Simulation summary

Crystal; Space group; System; Method; Calculated bandgap energy [eV]
strontium hexafluorogermanate; R-3m; -; HSE06; 8.35
Y2NiO4; I4/mmm; keeping the La2NiO4 lattice; r2SCAN; 1.39